Simulation summary

| compound | space group | functional | remark | magnetic moment [μB per formula unit] |
|---|---|---|---|---|
| KW₃Te₃ | R-3 | r2SCAN+rVV10 | - | 0.00 |
| MnTe₂ | R-3m | r2SCAN+rVV10 | - | 3.2 |
| V₄MoC₅ | I4/m | DFT (r2SCAN) | - | 0.00 |
| K₃Ta₂Mo₂O₁₂ | P4mm | DFT (r2SCAN) | - | 0.29 |
| MgCd₃Te₄ | P-43m | hybrid DFT (HSE06) | - | 0.00 |
| KB2F7 | C2 | r2SCAN+rVV10 | - | 0.00 |
| Ti3Rh6Fe2Ir | C2/m | DFT (r2SCAN) | another spin order may be lower | 8.27 |
| Ca₂Ni₂B | C2/c | DFT (r2SCAN) | - | 0.00 |
| BiSbSi2Te6 | R3 | r2SCAN+rVV10 | - | 0.00 |
| bixbyite-type Ni₂O₃ | - | r2SCAN+U | - | 2.0 |
| VRe₂Si₂ | P4/mbm | DFT (r2SCAN) | - | 0.00 |
| Pb4Fe3O8Cl | P4/mmm | r2SCAN+U | - | 0.00 |
| Co5Ni6Pd | Cmmm | DFT (r2SCAN) | - | 14.13 |
| Cu₄AlP₂ | Amm2 | r2SCAN+rVV10 | - | 0.00 |
| Ga3AsS3 | Cm | DFT (r2SCAN) | - | 0.00 |
| La2GdO3 | Immm | DFT (r2SCAN) | - | 0.00 |
| CrNbN₂ | P6₃/mmc | DFT (r2SCAN) | - | 0.00 |
| Mg₂Al₄B₂O₁₁ | C2/c | DFT (r2SCAN) | - | 0.00 |
| Ag₂CuF₆ | Pnnn | DFT (r2SCAN) | the magnetic order is undecided | 1.05 |
| Y₂CuSi | Amm2 | DFT (LDA) | - | 0.00 |
| ScTeBr | Pmmn | rev-vdW-DF2 | - | 0.00 |
| SrSnC | P2₁/c | DFT (r2SCAN) | - | 0.00 |
| MgIn₂O₄ | P4₁22 | DFT (r2SCAN) | - | 0.00 |
| TiNbC₂ | R-3m | DFT (r2SCAN) | - | 0.00 |